Computed values

| compound | space group | method | remark | result |
|---|---|---|---|---|
| ordered Hg0.8Mg0.2S0.8Te0.2 | Imm2, no. 44 | HISS | - | cell volume V 528.6 Å³; number of atoms in the cell 20; volume per atom 26.43 Å³ |
| CsCl-type CsBr | - | DFT-PBEsol | - | unit-cell volume (Z = 1) 76.58 Å³ |
| Mg5Se4Te | I-4m2, no. 119 | DFT-PBEsol | - | cell volume 549.6 Å³; number of formula units Z 2 |
| NbS2 | P-3m1, no. 164 | DFT (LDA) | - | unit cell volume (Z = 1) 52.92 Å³; volume per atom 17.64 Å³ |
| Ge2Ga2Te5 | P-3m1, no. 164 | rev-vdW-DF2 | - | unit cell volume 244.5 Å³; number of atoms in the cell 9 |
| Cs2LiSbS4 | I-42m, no. 121 | r2SCAN+rVV10 | - | unit cell volume 474.6 Å³; number of atoms in the cell 16 |
| ordered GeSe0.25Te0.75 | Pm, no. 6 | rVV10 | - | cell volume V (8 atoms) 227.1 Å³; volume per atom 28.39 Å³ |
| Ba6AgAs | P-31c, no. 163 | DFT-r2SCAN | - | conventional cell volume 891.5 Å³; number of atoms in the cell 16 |
| CrZr6I12 | R-3, no. 148 | r2SCAN+rVV10 | - | unit cell volume (hexagonal axes) 1937 Å³; number of formula units Z 3 |
| Heusler YAu2In | Fm-3m, no. 225 | WC | - | conventional cell volume (Z = 4) 326.6 Å³ |
| In | Cmcm, no. 63 | DFT-r2SCAN | - | unit cell volume 107.5 Å³; number of atoms in the cell 4; volume per atom 26.87 Å³ |
| CuZn2Ti2F14 | P21 | r2SCAN+U | - | volume of the conventional unit cell (Z = 2) 475.8 Å³ |
| CoNiSi4 | R-3m, no. 166 | DFT (LDA) | - | cell volume (hexagonal axes, 18 atoms) 221.9 Å³ |
| Mo3B4 | Immm | DFT-PBEsol | - | unit cell volume 132.8 Å³; number of atoms in the cell 14 |
| Ir3CuAl4 | P4/mmm, no. 123 | r2SCAN+SOC | - | cell volume 106.6 Å³; number of atoms in the cell 8 |
| Pd3Bi2 | Ibam, no. 72 | DFT-r2SCAN | - | conventional cell volume (Z = 4) 412.6 Å³ |
| Nb2CoPd5 | P-4m2, no. 115 | DFT-r2SCAN | - | volume of the unit cell (Z = 1) 119.1 Å³; volume per atom 14.89 Å³ |
| BaPdS3 | P63/mmc | DFT-PBEsol | - | cell volume V 221.1 Å³; number of formula units Z 2 |
| Au2ZnSiS3Se | Cm, no. 8 | DFT-PBEsol | doubtful: it relaxed to a cell whose proportions differ from the given one's by over 8% | volume of the unit cell (Z = 2) 334.9 Å³; volume per atom 20.93 Å³ |
| TiCuAl2 | P4/mmm, no. 123 | DFT-r2SCAN | - | unit cell volume 57.76 Å³; number of atoms in the cell 4 |
| Y6InBiO2 | Fm-3m | MS-B86bl | - | unit cell volume (Z = 4) 887.9 Å³ |
| Ru3Pt | Pm-3m, no. 221 | DFT (LDA) | - | conventional cell volume (4 atoms) 53.65 Å³ |
| Y3IrO | R-3c | DFT-PBEsol | - | cell volume V (hexagonal axes) 585.5 Å³; number of formula units Z 6 |
| MgAg2Zn3 | P6/mmm, no. 191 | DFT-r2SCAN | - | volume of the conventional unit cell 102.3 Å³; number of formula units Z 1; volume per atom 17.05 Å³ |
| CoCu3Al3 | R3m, no. 160 | PET-OMat-S (machine-learned potential) | - | unit-cell volume (hexagonal axes) 273.2 Å³; number of atoms in the cell 21; volume per atom 13.01 Å³ |
| Cu3InI6 | P31m, no. 157 | r2SCAN+rVV10 | - | conventional cell volume (20 atoms) 632.8 Å³ |
| Ni12GaSn3 | P4/mmm, no. 123 | DFT-r2SCAN | - | conventional cell volume (16 atoms) 194.9 Å³ |
| hcp Cu | - | DFT-PBE | - | cell volume V 24.17 Å³; number of atoms in the cell 2; volume per atom 12.09 Å³ |
| Sb2O2Te | Fmm2 | DFT-r2SCAN | - | unit cell volume (Z = 4) 457.4 Å³ |
| YNiSi | Pnma, no. 62 | DFT-PBEsol | - | unit-cell volume 198.2 Å³; number of formula units Z 4 |
| chalcopyrite InGaP2 | I-42d | DFT-PBEsol | - | unit cell volume (16 atoms) 361.0 Å³ |
| AgAu3 | Pmmn, no. 59 | DFT-r2SCAN | - | unit cell volume 140.0 Å³; number of atoms in the cell 8; volume per atom 17.50 Å³ |